DFT results

According to r2SCAN, Co2Rh9Ir in P4/mmm has a mean atoms-in-molecules (AIM) basin volume for Co of 10.2 Å^3, a mean atoms-in-molecules (AIM) basin volume for Rh of 14.0 Å^3 and a mean atoms-in-molecules (AIM) basin volume for Ir of 15.1 Å^3.
According to r²SCAN+U, CrBa2F6 in Cmce, #64 has a mean atoms-in-molecules (AIM) basin volume for Ba of 23.4 Å^3, a mean atoms-in-molecules (AIM) basin volume for Cr of 10.4 Å^3 and a mean atoms-in-molecules (AIM) basin volume for F of 14.0 Å^3.